r2SCAN gives NbNi2Zn (Fm-3m, cubic) a volume of the conventional unit cell of 206.6 Å³ and a number of formula units Z of 4.

HSEsol gives Sc4HfTiIr6 (C2/m) a volume of the conventional unit cell of 384.7 Å³ and a number of formula units Z of 2.

PBE+D3(BJ) gives Hf4ZrTi3S16 (P-3m1, trigonal) a unit cell volume of 490.3 Å³, a number of formula units Z of 1 and a volume per atom of 20.43 Å³.

r2SCAN gives aluminum nitride a cell volume of 41.54 Å³, a number of atoms in the cell of 4 and a volume per atom of 10.38 Å³.

r²SCAN+rVV10 gives C12N2F10 (C2/c, monoclinic) a volume of the unit cell (Z = 4) of 1063 Å³.

PBEsol predicts that Zr6In2N (P4/mmm, tetragonal) has a unit-cell volume of 175.5 Å³ and a number of atoms in the cell of 9.

PBEsol gives VTaO4 (Pnc2) a volume of the conventional unit cell (Z = 2) of 128.8 Å³.

r2SCAN gives CoNi5Al2 (Amm2, orthorhombic) a unit-cell volume of 177.1 Å³ and a number of atoms in the cell of 16.

PBE gives Ag3Pd (Pm-3m) a conventional cell volume (4 atoms) of 68.92 Å³.

HSE06+D3(BJ) predicts that C2Cl4N3P (Cmcm, orthorhombic) has a cell volume (40 atoms) of 780.5 Å³ and a volume per atom of 19.51 Å³.

r²SCAN+rVV10 predicts that Nb3Sb2Te5 (I-43m, cubic) has a cell volume V (40 atoms) of 956.4 Å³.

MACE-MPA-0 (machine-learned potential) gives MoSi2-type Ti2Pd (I4/mmm) a unit cell volume of 95.97 Å³ and a number of formula units Z of 2.

HSE06 gives InGaAl4P2Sb4 (Cm) a unit cell volume (24 atoms) of 645.4 Å³.

PET-OMat-S (machine-learned potential) predicts that HfSiC2 (P3m1, trigonal) has a volume of the conventional unit cell of 159.2 Å³ and a number of formula units Z of 3.

MS-B86bl gives CaAl2Te4 (I422, tetragonal) a unit cell volume of 457.5 Å³ and a number of formula units Z of 2.

optB86b-vdW gives Sn3AuN (Pm-3m) a unit cell volume of 104.9 Å³ and a number of atoms in the cell of 5.

SevenNet-l3i5 (machine-learned potential) predicts that SrFeOsO6 (P312, trigonal) has a volume of the unit cell of 126.9 Å³ and a number of atoms in the cell of 9.

HSE06 gives Ca2V3O8 (C2/m, monoclinic) a volume of the unit cell (Z = 2) of 311.4 Å³.

AM05 predicts that YAg2In (Fm-3m, cubic) has a volume of the conventional unit cell (16 atoms) of 326.7 Å³.

r2SCAN gives Cd4HgZnSe3Te3 (Cm) a unit cell volume (24 atoms) of 743.9 Å³.

SCAN+rVV10 gives elpasolite cesium silver bismuth chloride a conventional cell volume of 1227 Å³ and a number of formula units Z of 4.

PBEsol predicts that HfTa2O6 (P-3m1, trigonal) has a unit cell volume of 91.71 Å³ and a number of formula units Z of 1.

r2SCAN predicts that GdPdZn (Pnma, orthorhombic) has a unit cell volume (12 atoms) of 237.0 Å³.

r2SCAN predicts that CaZn2F6 (P-31m, trigonal) has a volume of the unit cell of 116.5 Å³ and a number of atoms in the cell of 9.